BaSBr (Immm) | DFT-HSE06 | unit-cell volume 427.9 Å³ | number of atoms in the cell 12
monoclinic K2SnSeTe (P2_1/m) | DFT-r2SCAN | volume of the unit cell (10 atoms) 394.1 Å³ | volume per atom 39.41 Å³
hexagonal TaNb3Cr3 (P6mm) | DFT-HSE06 | unit-cell volume (7 atoms) 106.6 Å³
tetragonal Mg3NbAu4 (P4/mmm) | BLYP | cell volume V (8 atoms) 148.8 Å³
tetragonal Li4OBrI (I4mm) | DFT-HSE06 | conventional cell volume (14 atoms) 239.6 Å³
trigonal RbLiZnO2 (P3m1) | MACE-MPA-0 (machine-learned potential) | unit cell volume 70.27 Å³ | number of formula units Z 1
tetragonal Zn3In6P8 (I-4m2) | r2SCAN+rVV10 | volume of the conventional unit cell 789.5 Å³ | number of formula units Z 2 | volume per atom 23.22 Å³
rhombohedral Tl2CaS2 (R-3m) | r2SCAN+rVV10 | conventional cell volume (hexagonal axes) 410.9 Å³ | number of formula units Z 3
cubic Sr3Ca2Ge (P4_132) | DFT-r2SCAN | conventional cell volume (24 atoms) 1043 Å³
tetragonal CaNiN (P4/mmm) | DFT-r2SCAN | unit-cell volume 44.40 Å³ | number of atoms in the cell 3
tetragonal InLiO (P4/mmm) | DFT-PBEsol | volume of the unit cell (Z = 1) 39.72 Å³ | volume per atom 13.24 Å³
rhombohedral AlGaAsSb (R3m) | PET-OMAD-S (machine-learned potential) | volume of the conventional unit cell (hexagonal axes) 311.1 Å³ | number of formula units Z 3
orthorhombic LuCoH4 (Cmcm) | DFT-r2SCAN | conventional cell volume 195.4 Å³ | number of formula units Z 4
tetragonal B5AsP4 (I-4) | r2SCAN+rVV10 | unit cell volume (Z = 2) 239.8 Å³
MgPdGa (I4mm) | DFT-r2SCAN | cell volume 95.36 Å³ | number of formula units Z 2
CsAg3S2 (P-3m1) | DFT-r2SCAN | cell volume V 188.3 Å³ | number of atoms in the cell 6
monoclinic CaP4 (P2_1/c) | DFT-r2SCAN | conventional cell volume 231.5 Å³ | number of atoms in the cell 10
rhombohedral Li2TaNbO6 (R3) | PET-OMat-S (machine-learned potential) | cell volume V (hexagonal axes) 328.0 Å³ | number of formula units Z 3
CuSO4·H2O (P-1) | DFT-PBE | cell volume 189.7 Å³ | number of formula units Z 2 | volume per atom 10.54 Å³
Pb2Sn2ZnTe5 (P3m1) | SevenNet-l3i5 (machine-learned potential) | unit cell volume 338.4 Å³ | number of formula units Z 1
cubic Na3SI (Pm-3m) | DFT-r2SCAN | unit cell volume (Z = 1) 147.2 Å³ | volume per atom 29.45 Å³
orthorhombic TiTaSi4 (F222) | MACE-MPA-0 (machine-learned potential) | conventional cell volume 344.7 Å³ | number of formula units Z 4 | volume per atom 14.36 Å³
cubic BaSrNb2O6 (Fm-3m) | DFT (LDA) | cell volume 517.5 Å³ | number of atoms in the cell 40
orthorhombic Zr2SSe3 (Pmn2_1) | rev-vdW-DF2 | volume of the unit cell 300.8 Å³ | number of formula units Z 2